Simulation summary

At the DFT-r2SCAN level, LaPd₇As₂ (I4/mmm, #139) shows an atomic volume of 18 Å³/atom.
At the GW (G0W0@r2SCAN) level, Mg₂Zn₃Se₃Te₂ (R3m, #160) shows a theoretical energy gap of 1.8 eV.
At the DFT-r2SCAN level, SrCa₂Cu₂Ge₂ (R-3m, #166) shows a colour parameter L* of 78, a colour parameter a* of -3, a b* of -1 and a C* (CIELAB color) of 3.
At the DFT-r2SCAN level, K₄Ni(N₃)₆·2H₂O (P-1, #2) shows a single-crystal elastic constant C11 of 33.8 GPa, a single-crystal elastic constant C12 of 20.0 GPa, a single-crystal elastic constant C13 of 12.4 GPa, a single-crystal elastic constant C22 of 57.9 GPa, a single-crystal elastic constant C23 of 17.7 GPa and a single-crystal elastic constant C33 of 34.5 GPa.
At the r2SCAN+rVV10 level, CsUS3 (Pm-3m) shows an effective mass of electrons of 3.70 mₑ.
At the DFT-r2SCAN level, defect chalcopyrite ZnGa2S4 (I-4) shows a largest component of the Pockels tensor of 2.87 pm/V, a largest EO figure of merit n³r of 37.1 pm/V and a max. EO figure of merit n³r/εr (εr parallel to the field) of 4.34 pm/V.
At the SevenNet-0+D3(BJ) (machine-learned potential) level, GeGaSbSe (P3m1, #156) shows a single-crystal elastic constant C44 of 11.37 GPa and a νH of 0.359.
At the DFT-r2SCAN level, F on O's site next to La on Hf's site in HfSiO4 (I41/amd) (remark: the host may rearrange around F_O–La_Hf(-2); the host may rearrange around F_O(-1)) shows an E_bind for F_O′ + La_Hf′ → (F_O-La_Hf)′′ (> 0 is attractive) of -0.01 eV.
At the DFT-r2SCAN level, Mg4PdSn3 (P4/mmm) shows an ωp of 7.75 eV, an rms electron group velocity at EF of 12.2 ×10⁵ m/s, a figure of merit ρ0λ of 10.9 ×10⁻¹⁶ Ω m², a minimum unscreened plasma frequency of 5.30 eV, a highest plasma frequency ωp in any direction of 8.73 eV and a resistivity–mean free path product along the best axis of 8.90 ×10⁻¹⁶ Ω m².
According to DFT-r2SCAN, Ca₂MgP₂ (Cmc2₁, #36) (300 K) has a lattice thermal conductivity along the a axis within a single 100 nm grain of 3.5 W m-1 K-1, an intragrain lattice thermal conductivity along b for a grain size of 100 nm of 1.9 W m-1 K-1 and a lattice thermal conductivity κL of an individual 100 nm crystallite along the c axis of 2.7 W m-1 K-1.
According to DFT-HSE06, Al-site Ni (11-fold site) in delta-Pd₂Al₃ (substitution level 1/27) has a density of electronic states g(E) within roughly 0.4 eV on either side of the Fermi level of 0.226 states/eV per atom.
At the r2SCAN+rVV10 level, Si₀.₅₉Al₀.₃Zr₀.₁₁OxNy glass (N/(N+O) = 0.34) (remark: a learned potential made the glass) shows a material density of 3.17 g/cm³.
At the r2SCAN+U level, CrSn(SO4)2 (C2/m) shows a Cr-projected spin moment magnitude from a calculation with spin-orbit coupling of 3.23 μ_B.
At the DFT-r2SCAN level, Cu-site Na in infinite-layer CaCuO₂ (substitution level 1/8) shows a cell parameter a of 3.862 Å, a unit-cell edge length c of 3.156 Å, an average distance from the impurity site to the 4 nearest atoms of 2.072 Å and a lattice volume change on a per-atom basis of 1.250 %.
According to DFT-r2SCAN, Sc5SbS4 (Immm) has a single-crystal elastic constant C44 of 35.4 GPa, a single-crystal elastic constant C55 of 95.3 GPa and a single-crystal elastic constant C66 of 34.9 GPa.
At the r2SCAN + spin-orbit coupling level, electrons in VO(PO4) (P4/n) shows a thermoelectric power at room temperature and a carrier density of 1e+18 cm⁻³ of -703 μV K⁻¹, a thermoelectric power at room temperature and a carrier density of 1e+19 cm⁻³ of -504 μV K⁻¹, a thermoelectric power at room temperature and a carrier density of 1e+20 cm⁻³ of -308 μV K⁻¹ and a thermoelectric power at room temperature and a carrier density of 1e+21 cm⁻³ of -130 μV K⁻¹.